Simulation summary

Calculations on Hf3GaC (space group Cmcm) with r2SCAN yield a unit-cell volume of 339.0 Å³ and a number of atoms in the cell of 20. With r2SCAN+rVV10, we obtain for ZnSrBr4 (space group I41/amd, No. 141) a cell volume (Z = 4) of 801.8 Å³.